Within r2SCAN+U, GaInNi2O5 (P21/c, monoclinic) is found to have a total spin moment per formula unit of 0.00 μB.
Within r²SCAN, GeMn2Ni (P4/mmm, tetragonal) (remark: other calculations of this phase find no net moment) is found to have a total spin moment per formula unit of 7.81 μB.
Within GGA-PBE, Fe3NaSi2 (Imma, orthorhombic) (remark: another spin order may be lower) is found to have a total spin moment per formula unit of 4.91 μB.
CrCsO8S2 (P-3, trigonal) was studied in DD-r2SCANH, where its total spin moment per formula unit equals 3.0 μB.
Hg4Po3Te (P-43m, cubic) was studied in r2SCAN+rVV10, where its total spin moment per formula unit equals 0.00 μB.
Within r²SCAN, BiKO6PbTe (R-3, rhombohedral) is found to have a total spin moment per formula unit of 0.00 μB.
KGaF4 (P4/mmm) was studied in r²SCAN, where its total spin moment per formula unit equals 0.00 μB.
Cl2LiN2Zr2 (R-3m, rhombohedral) was studied in rev-vdW-DF2, where its total spin moment per formula unit equals 0.00 μB.
Co3EuNi2P3 (Cmcm, orthorhombic) was studied in PBE+U, where its total spin moment per formula unit equals 0.00 μB.
Within r²SCAN, Ba2CrO6Ta (R3m, rhombohedral) is found to have a total spin moment per formula unit of 0.00 μB.
BaO6W2 (Cmcm, orthorhombic) was studied in HSE, where its total spin moment per formula unit equals 0.98 μB.
Within r²SCAN, AcN2 (C2/c, monoclinic) is found to have a total spin moment per formula unit of 0.00 μB.
AuBr6Mn (C2/m, monoclinic) was studied in r2SCAN+U+rVV10, where its total spin moment per formula unit equals 0.00 μB.
Cl4Na2Ni (Pbam, orthorhombic) was studied in WC+U (remark: another spin order may be lower), where its total spin moment per formula unit equals 2.00 μB.
Al2Fe3GaNi3Ta3 (Imm2, orthorhombic) was studied in MS-PBEl (remark: another spin order may be lower), where its total spin moment per formula unit equals 5.95 μB.
Within sX-LDA, NaBaVF6 (P312) is found to have a total spin moment per formula unit of 2.00 μB.